Ca2SiSe5 (space group Cm) by DFT (r2SCAN) => mean atomic volume 26.7 Å^3/atom
Sc2 Se1 Zr1 (space group #63) by DFT (r2SCAN) (remark: metallic, and in good metals electrons carry most of the heat) => bulk-to-shear modulus ratio 1.56, longitudinal sound velocity v_L 5.61 km s⁻¹, v_t 3.30 km s⁻¹, Debye sound velocity v_D 3.66 km s⁻¹, Debye temperature (Θ_D) 396 K, amorphous limit of the lattice thermal conductivity 0.90 W m-1 K-1